DFT results

We ran DFT (r2SCAN) on trigonal copper indium selenide (CuInSe₂) (P3m1) (remark: doubtful: two programs disagree under PBEsol) and found that its κ_L,c(300 K) is 2.071 W/mK. As measured, CuInSe2 (I-42d) has a thermal conductivity of 3.7 W/(m K) (298 K).

We ran DFT (r2SCAN) on rhombohedral Cd₂Zn₂S₃Se (R3m) (remark: doubtful) and found that its κ_L,c(300 K) is 6.385 W/mK.